First-principles data

[DFT (r2SCAN)] Fe2Rh [P4/mmm]: interband ε2 (0.5 eV) = 41, interband ε2 (0.75 eV) = 50, interband ε2 (1 eV) = 38, interband ε2 (1.25 eV) = 29, interband ε2 (1.5 eV) = 24, interband ε2 (2 eV) = 26
[DFT (r2SCAN)] Ta3FeB7 [Cmcm]: interband ε2 (3 eV) = 15, interband ε2 (5 eV) = 9.8
[DFT (r2SCAN)] ErCu4Cd [F-43m]: interband ε2 (0.5 eV) = 49, interband ε2 (0.75 eV) = 39, interband ε2 (1 eV) = 21, interband ε2 (1.25 eV) = 29, interband ε2 (1.5 eV) = 26, interband ε2 (2 eV) = 27
[DFT (r2SCAN)] Pd5ZnIn2 [Pbam]: interband ε2 (3 eV) = 9.0, interband ε2 (5 eV) = 5.7
[DFT (r2SCAN)] Ta2NiAs [Amm2]: interband ε2 (0.5 eV) = 43, interband ε2 (0.75 eV) = 31, interband ε2 (1 eV) = 27, interband ε2 (1.25 eV) = 27, interband ε2 (1.5 eV) = 29, interband ε2 (2 eV) = 24
[DFT (r2SCAN)] NbCoGa5 [P4/mmm]: interband ε2 (3 eV) = 13, interband ε2 (5 eV) = 15
[DFT (r2SCAN)] HfTa2Mo3 [P4/mmm]: interband ε2 (0.5 eV) = 87, interband ε2 (0.75 eV) = 41, interband ε2 (1 eV) = 34, interband ε2 (1.25 eV) = 28, interband ε2 (1.5 eV) = 15, interband ε2 (2 eV) = 13
[DFT (r2SCAN)] BaAg2InSn [Imm2]: interband ε2 (3 eV) = 12, interband ε2 (5 eV) = 4.6
[DFT (r2SCAN)] CaY2Au2 [P4/mbm]: interband ε2 (3 eV) = 4.0, interband ε2 (5 eV) = 6.3
[DFT (r2SCAN)] NiPdAuSn [F-43m]: interband ε2 (0.5 eV) = 11, interband ε2 (0.75 eV) = 3.3, interband ε2 (1 eV) = 3.7, interband ε2 (1.25 eV) = 10, interband ε2 (1.5 eV) = 10, interband ε2 (2 eV) = 12
[DFT (r2SCAN)] La3Rh2Ag2Si4 [Immm]: interband ε2 (3 eV) = 9.8, interband ε2 (5 eV) = 8.0
[DFT (r2SCAN)] BaAu4In [C2/m]: interband ε2 (3 eV) = 6.8, interband ε2 (5 eV) = 5.1
[DFT (r2SCAN)] shandite-type Rh3Pb2S2: interband ε2 (3 eV) = 14, interband ε2 (5 eV) = 7.3
[DFT (r2SCAN)] Fe3Sn2Ge [P6/mmm]: interband ε2 (3 eV) = 9.3, interband ε2 (5 eV) = 12
[DFT (r2SCAN)] YPt2Zn [R-3m]: interband ε2 (3 eV) = 12, interband ε2 (5 eV) = 6.1
[DFT (r2SCAN)] Cu15Ga [P4/mmm]: interband ε2 (0.5 eV) = 56, interband ε2 (0.75 eV) = 26, interband ε2 (1 eV) = 13, interband ε2 (1.25 eV) = 6.4, interband ε2 (1.5 eV) = 3.6, interband ε2 (2 eV) = 6.8
[r²SCAN+rVV10] Ba2Bi4Sb [I4/mmm]: interband ε2 (0.5 eV) = 107, interband ε2 (0.75 eV) = 50, interband ε2 (1 eV) = 29, interband ε2 (1.25 eV) = 22, interband ε2 (1.5 eV) = 15, interband ε2 (2 eV) = 6.4
[DFT (r2SCAN)] Y2Ni3 [Immm]: interband ε2 (0.5 eV) = 60, interband ε2 (0.75 eV) = 43, interband ε2 (1 eV) = 32, interband ε2 (1.25 eV) = 28, interband ε2 (1.5 eV) = 27, interband ε2 (2 eV) = 22
[DFT (r2SCAN)] ZnGa8 [I4/mmm]: interband ε2 (3 eV) = 5.4, interband ε2 (5 eV) = 1.0
[DFT (r2SCAN)] TiMoAl2 [P4/mmm]: interband ε2 (0.5 eV) = 86, interband ε2 (0.75 eV) = 40, interband ε2 (1 eV) = 34, interband ε2 (1.25 eV) = 29, interband ε2 (1.5 eV) = 22, interband ε2 (2 eV) = 23
[DFT (r2SCAN)] LaCu2Au10 [Fmmm]: interband ε2 (0.5 eV) = 109, interband ε2 (0.75 eV) = 77, interband ε2 (1 eV) = 49, interband ε2 (1.25 eV) = 31, interband ε2 (1.5 eV) = 21, interband ε2 (2 eV) = 13
[DFT (r2SCAN)] Zr3Ti2Ga3 [P63/mcm]: interband ε2 (0.5 eV) = 42, interband ε2 (0.75 eV) = 38, interband ε2 (1 eV) = 31, interband ε2 (1.25 eV) = 27, interband ε2 (1.5 eV) = 25, interband ε2 (2 eV) = 22
[DFT (r2SCAN)] PaFe3B [Pm-3m]: interband ε2 (0.5 eV) = 3.7, interband ε2 (0.75 eV) = 10, interband ε2 (1 eV) = 27, interband ε2 (1.25 eV) = 32, interband ε2 (1.5 eV) = 27, interband ε2 (2 eV) = 24
[DFT (r2SCAN)] Ca3Ga2Ge2 [C2/m]: interband ε2 (0.5 eV) = 9.3, interband ε2 (0.75 eV) = 11, interband ε2 (1 eV) = 12, interband ε2 (1.25 eV) = 11, interband ε2 (1.5 eV) = 13, interband ε2 (2 eV) = 16
[DFT (r2SCAN)] NiCu5In2 [P4/mmm]: interband ε2 (0.5 eV) = 44, interband ε2 (0.75 eV) = 12, interband ε2 (1 eV) = 6.6, interband ε2 (1.25 eV) = 8.5, interband ε2 (1.5 eV) = 13, interband ε2 (2 eV) = 9.4
[DFT (r2SCAN)] Ag6AuIn [P-6m2]: interband ε2 (0.5 eV) = 102, interband ε2 (0.75 eV) = 70, interband ε2 (1 eV) = 55, interband ε2 (1.25 eV) = 24, interband ε2 (1.5 eV) = 13, interband ε2 (2 eV) = 5.3
[DFT (r2SCAN)] Mg12In3Bi [P4/mmm]: interband ε2 (0.5 eV) = 76, interband ε2 (0.75 eV) = 36, interband ε2 (1 eV) = 46, interband ε2 (1.25 eV) = 41, interband ε2 (1.5 eV) = 37, interband ε2 (2 eV) = 21
[DFT (r2SCAN)] Sc3Rh2PdGa3 [P-62m]: interband ε2 (0.5 eV) = 85, interband ε2 (0.75 eV) = 58, interband ε2 (1 eV) = 34, interband ε2 (1.25 eV) = 26, interband ε2 (1.5 eV) = 20, interband ε2 (2 eV) = 17
[DFT (r2SCAN)] Sn2TaNbSe4 [P-6m2]: interband ε2 (0.5 eV) = 41, interband ε2 (0.75 eV) = 13, interband ε2 (1 eV) = 12, interband ε2 (1.25 eV) = 9.3, interband ε2 (1.5 eV) = 12, interband ε2 (2 eV) = 10
[DFT (r2SCAN)] Hf6AuAs2 [P-62m]: interband ε2 (3 eV) = 15, interband ε2 (5 eV) = 11
[DFT (r2SCAN)] Sr2Pt4As2P [I-4m2]: interband ε2 (3 eV) = 11, interband ε2 (5 eV) = 6.4
[DFT (r2SCAN)] AcPtAl4Si2 [P4/mmm]: interband ε2 (3 eV) = 20, interband ε2 (5 eV) = 8.7